Computed values

Formula & Space group & Functional & Result \\
\hline
LaMnB4 & Pbam & r²SCAN & energy above the ground-state hull 97 meV/atom; cohesive energy (E$_{coh}$) 5.77 eV per atom; D(E$_F$) 0.24 per eV per atom; bare electronic specific heat coefficient γ 3.48 mJ/(mol K²); volumetric mass density 5.96 g/cm^3 \\
InSc$_6$As$_2$Te$_3$ & No. 12 & r²SCAN & energy above the ground-state hull 84 meV/atom; cohesive energy (E$_{coh}$) 4.52 eV per atom; D(E$_F$) 0.40 per eV per atom; bare electronic specific heat coefficient γ 11.3 mJ/(mol K²); volumetric mass density 5.33 g/cm^3; formation energy with SOC -1.261 eV per atom \\